Simulation summary

BaS2 (I4/mcm); PBEsol on HSE06 bands + SOC; direction-averaged μ_e at 300 K: 27.20 cm² V⁻¹ s⁻¹; basal-plane electron mobility at 300 K: 19.75 cm² V⁻¹ s⁻¹; c-axis electron mobility μ_n (300 K): 42.09 cm² V⁻¹ s⁻¹; average electron mobility μ_e parallel to the strain plane at 300 K: 19.75 cm² V⁻¹ s⁻¹; electron mobility μ_⊥ (perpendicular to the strained plane, T = 300 K): 42.09 cm² V⁻¹ s⁻¹; directionally averaged hole mobility at 300 K: 26.07 cm² V⁻¹ s⁻¹
Ba2MnO4 (Pnma); r2SCAN+U; shear modulus: 24.2 GPa; Young modulus: 65.3 GPa; lateral contraction ratio ν: 0.35; calculated density: 5.62 g/cm³; bulk modulus (K): 68.6 GPa; A_U: 1.0
Cd2TeSe (P-4m2), In on Cd's site, in the growth that favours it most; r2SCAN+rVV10 with HSE06 band edges; formation energy in the +1 charge state with the Fermi level at the valence band maximum: -0.91 eV; formation energy in the 0 charge state with the Fermi level at the valence band maximum: 0.43 eV; formation energy in the -1 charge state with the Fermi level at the valence band maximum: 2.58 eV
CoAlW2O8 (P-1); r2SCAN+U shifted to the HSE06 gap; refractive index at 589 nm for light polarized at 35° to b: 2.38; n(589 nm) at 46° from c: 2.50; principal refractive index at 589 nm (31° from a): 2.53
cubic perovskite LaGaO3; r²SCAN; magnetization M: 0.0 μ_B/atom
C14H6CoKN2O8 (I41/a); r2SCAN+rVV10; formation energy from the elements: -0.6 eV/atom
SrLaPd2 (P21/m); r²SCAN; avg. Bader vol. (Sr): 21.0 Å³; avg. Bader vol. (La): 23.6 Å³; avg. Bader vol. (Pd): 30.9 Å³
SrAgO2 (P4/mmm); MACE-MPA-0 (machine-learned potential); c44: 18.90 GPa; Voigt-Reuss-Hill Poisson ratio ν_VRH: 0.287; speed of sound (longitudinal, polycrystalline): 4.707 km/s; S-wave velocity of the polycrystalline material: 2.573 km/s; Debye temperature from elastic constants: 343.8 K
TlCoFe2Br8 (P1); r2SCAN+U+rVV10; 300 K effective density of valence-band states N_V: 2.8e+20 cm^-3; E(VB) − E(VB−1) in the spin channel of the valence-band maximum: 0.64 eV; magnitude of the VBM offset between spin channels: 0.39 eV
ordered CdSn0.5Si0.5As2 (I-4); HISS; calculated minimum direct energy gap: 1.302 eV; m_h* (harmonic average over directions): 0.189 m_e
CaAu5 (F-43m); r²SCAN; avg. Bader vol. (Ca): 13.2 Å³; avg. Bader vol. (Au): 21.0 Å³
NaTaO3/Ba0.5Pb0.5TiO3 on Ba0.5Pb0.5TiO3(001); a dielectric-dependent hybrid + SOC (remark: this method failed a lab check: barrier for electrons); conduction-band offset (Ba0.5Pb0.5TiO3 minus NaTaO3): -0.574 eV
bridgmanite (MgSiO3), at 600 K; r²SCAN; 50% thermal conductivity accumulation frequency at 100 nm grain size: 162 cm⁻¹; 90% thermal conductivity accumulation frequency at 100 nm grain size: 544 cm⁻¹
PdSO4 (C2/c), chlorine atom occupying an oxygen lattice site, site 8f at 0.01 0.22 0.09, in the growth that favours it most; r2SCAN with HSE06 band edges; E_form (E_F at midgap): 2.28 eV
Cu2CdSiSeS3 (Cm); r²SCAN; m_h* normal to the bc plane: 0.90 m_e; effective mass of holes in the b direction: 1.1 m_e; c-axis hole effective mass: 1.5 m_e
LaPtCu4 (P-6m2); r²SCAN; number of electrons in occupied 5d states per La atom: 2.4; mean energy of the filled lanthanum 5d states measured from the Fermi level: -3.16 eV; number of electrons in occupied 4f states per La atom: 0.2; mean energy of the filled lanthanum 4f states measured from the Fermi level: -2.74 eV; number of electrons in occupied 5d states per Pt atom: 9.1; mean energy of the filled platinum 5d states measured from the Fermi level: -3.61 eV